Simulation summary

formula, space group, case, method, result
LaGe₃, R-3m, -, LDA, density of states within about 0.4 eV of the Fermi level 0.408 states/eV per atom
Mo₅W₄Sc, P4/mmm, -, r2SCAN, width of hyperbolic range 0.00 eV; mean interband ε2 from 800 to 2500 nm 75
V₂TaN₃, R32, -, HSE06, formation energy -1.29 eV/atom
Al₂EuGe₂, P-3m1, "(10-10) surface plane, terminated by a half-occupied layer of Eu, with AlGe beneath", r2SCAN, tensile surface stress averaged over directions 0.0 N/m
Co₅Mn₃, Cmmm, -, r2SCAN, permittivity at 633 nm (ε1) -7.1; permittivity at 633 nm (ε2) 21
Zr4MoC5, R-3m, -, r2SCAN, net magnetic moment 0.00 μB/atom
Ca2MnSbO6, P-1, at 600 K, r2SCAN+U, lattice thermal conductivity within one 100 nm grain (a) 2.5 W/(m K); lattice thermal conductivity within one 100 nm grain (b) 2.3 W/(m K); lattice thermal conductivity within one 100 nm grain (c) 2.9 W/(m K)
VZrHf₂N₂, Pm, -, revTPSS, density of states within about 0.2 eV of the Fermi level 0.478 states/eV per atom
Al₅CoV, P4/mmm, -, r2SCAN, absorption of a small sphere in water (400 to 700 nm) 13 μm²/μm³; absorption of a small sphere in water (700 to 1350 nm) 4.6 μm²/μm³
Ba2ZnBi2, Ibam, -, HSE06 + spin-orbit coupling, "undoped Seebeck coefficient (a, 300 K) 57 μV/K; undoped Seebeck coefficient (a, 600 K) 68 μV/K; undoped Seebeck coefficient (a, 900 K) 65 μV/K; undoped Seebeck coefficient (b, 300 K) -18 μV/K; undoped Seebeck coefficient (b, 600 K) -27 μV/K; undoped Seebeck coefficient (b, 900 K) -34 μV/K"
Au₂Cu₄Pd₃, C2/m, -, r2SCAN, shear modulus 49.8 GPa; Young's modulus 136 GPa; Poisson ratio 0.37; density 12.7 g/cm³; hydrostatic bulk modulus 169 GPa; universal anisotropy index 1.6
Sn₄Cu₂Pd, R-3m, -, rVV10, density of states within about 0.2 eV of the Fermi level 0.377 states/eV per atom